Task: estimate the r2SCAN result for Ba2Pt4InGa3 (No. 115).
Answer: volume of the conventional unit cell 218.0 Å³ and number of atoms in the cell 10

Q: What does revPBE give for InPS4 (No. 82)?
A: The volume of the conventional unit cell (12 atoms) is 337.4 Å³.

Task: estimate the r2SCAN result for SrPr3Ni4 (No. 11).
Answer: volume of the conventional unit cell 372.2 Å³, number of formula units Z 2 and volume per atom 23.26 Å³

Q: What does r2SCAN give for Zn2Ga2O5 (No. 139)?
A: The volume of the conventional unit cell (18 atoms) is 214.7 Å³ and the volume per atom is 11.93 Å³.

Task: estimate the rigid-ion Morse (force field) result for Mg3Zn4O7 (No. 160).
Answer: volume of the conventional unit cell (hexagonal axes) 497.6 Å³ and number of atoms in the cell 42

Q: What does PET-MAD-S 1.6+D3(BJ) (machine-learned potential) give for Na5Cl4Br (No. 166)?
A: The volume of the conventional unit cell (hexagonal axes) is 665.0 Å³, the number of formula units Z is 3 and the volume per atom is 22.17 Å³.

Q: What does r2SCAN+SOC give for Cs3F2Cl (P-3m1)?
A: The volume of the conventional unit cell is 189.2 Å³ and the number of atoms in the cell is 6.

Task: estimate the r2SCAN+SOC result for Ti2Te (No. 194).
Answer: volume of the conventional unit cell 121.1 Å³ and number of formula units Z 2

Q: What does rev-vdW-DF2 give for thallium iodide (TlI) (No. 194)?
A: The volume of the conventional unit cell is 212.1 Å³ and the number of formula units Z is 2.

Q: What does MACE-MPA-0 (machine-learned potential) give for MoCoNi (P3m1)?
A: The volume of the conventional unit cell (3 atoms) is 38.02 Å³ and the volume per atom is 12.67 Å³.

Task: estimate the r2SCAN+rVV10 result for MgGa2S4 (I-4).
Answer: volume of the conventional unit cell (Z = 2) 305.6 Å³ and volume per atom 21.83 Å³

Task: estimate the GAM result for ZrGa7 (No. 225).
Answer: volume of the conventional unit cell 560.6 Å³, number of formula units Z 4 and volume per atom 17.52 Å³

Q: What does r2SCAN give for Cr7IrN16 (Amm2)?
A: The volume of the conventional unit cell (48 atoms) is 401.8 Å³.

Task: estimate the r2SCAN+U result for Ti2NbO6 (No. 12).
Answer: volume of the conventional unit cell (36 atoms) 392.4 Å³

Q: What does r2SCAN+rVV10 give for Li6PdSc2O7 (No. 2)?
A: The volume of the conventional unit cell is 166.6 Å³ and the number of formula units Z is 1.

Q: What does r2SCAN give for Sr2Mn2BiAs3 (No. 59)?
A: The volume of the conventional unit cell (16 atoms) is 400.5 Å³.

Task: estimate the r2SCAN result for SrYAu2Ga2 (No. 164).
Answer: volume of the conventional unit cell 137.5 Å³ and number of formula units Z 1

Q: What does r2SCAN give for La3B4 (No. 71)?
A: The volume of the conventional unit cell is 275.7 Å³ and the number of formula units Z is 2.

Q: What does r2SCAN give for Ga2AsSb (No. 4)?
A: The volume of the conventional unit cell is 168.2 Å³ and the number of formula units Z is 2.

Q: What does LDA give for Sc2BN3 (No. 164)?
A: The volume of the conventional unit cell is 54.12 Å³ and the number of formula units Z is 1.

Q: What does PBEsol give for BeZnTe2 (P3m1)?
A: The volume of the conventional unit cell (4 atoms) is 99.89 Å³ and the volume per atom is 24.97 Å³.

Q: What does PBEsol give for CoNiAs (No. 129)?
A: The volume of the conventional unit cell (6 atoms) is 72.12 Å³.

Q: What does LDA give for GaAlNP (No. 160)?
A: The volume of the conventional unit cell (hexagonal axes) is 181.1 Å³ and the number of atoms in the cell is 12.

Q: What does r2SCAN+D3(BJ) give for Pt4Se6TeS (Cm)?
A: The volume of the conventional unit cell is 506.2 Å³ and the number of atoms in the cell is 24.

Q: What does SevenNet-0 (machine-learned potential) give for Ca5Au4Tl (P4/mmm)?
A: The volume of the conventional unit cell (Z = 1) is 253.1 Å³.

Q: What does PBE give for CrVCl6 (No. 148)?
A: The volume of the conventional unit cell (hexagonal axes, 24 atoms) is 516.5 Å³.

Task: estimate the r2SCAN result for Sc3MgO (Cm).
Answer: volume of the conventional unit cell 403.2 Å³ and number of formula units Z 4

Q: What does r2SCAN+D3(BJ) give for titanium orthosilicate (TiSiO4) (No. 187)?
A: The volume of the conventional unit cell is 244.3 Å³ and the number of atoms in the cell is 12.

Q: What does PBE give for TiSi (Cmmm)?
A: The volume of the conventional unit cell is 58.82 Å³, the number of formula units Z is 2 and the volume per atom is 14.71 Å³.

Q: What does r2SCAN give for Y2BrF5 (No. 147)?
A: The volume of the conventional unit cell is 709.4 Å³ and the number of atoms in the cell is 48.

Task: estimate the HSE06 result for Ti2Au2AlGa (No. 115).
Answer: volume of the conventional unit cell (6 atoms) 110.6 Å³

Task: estimate the r2SCAN result for Ru4Ga4Ge4Si (Cmce).
Answer: volume of the conventional unit cell (52 atoms) 799.8 Å³